Calculated properties

r2SCAN+rVV10 predicts that InTeI (space group P2_1/c) has a magnetic moment per formula unit of 0.00 μB. r²SCAN predicts that Zn2BeO3 (space group Cc) has a magnetic moment per formula unit of 0.00 μB. r2SCAN+U gives ZnFe2(SeO3)4 (space group Pc) a magnetic moment per formula unit of 0.00 μB. r²SCAN predicts that GaSc3O4 (space group P-3) has a magnetic moment per formula unit of 0.00 μB. r²SCAN gives Cr2Rh3Ir3 (space group Pm) a magnetic moment per formula unit of 0.00 μB. r²SCAN predicts that AlNiCu2S4 (space group Pc) has a magnetic moment per formula unit of 0.00 μB. r²SCAN predicts that Ta3HgC2S2 (space group R-3m) has a magnetic moment per formula unit of 0.00 μB. OFR2 gives VSnPtS6 (space group Cm) (remark: another spin order may be lower) a magnetic moment per formula unit of 1.02 μB. r²SCAN gives ReNaN2 (space group P6_3/mmc) a magnetic moment per formula unit of 0.00 μB. r2SCAN+U predicts that Mn3OF5 (space group P1) has a magnetic moment per formula unit of 9.0 μB. r2SCAN+rVV10 predicts that NiPdSb2 (space group P-3m1) has a magnetic moment per formula unit of 0.00 μB. r²SCAN gives RhZnF6 (space group P-3) (remark: another spin order may be lower) a magnetic moment per formula unit of 1.00 μB.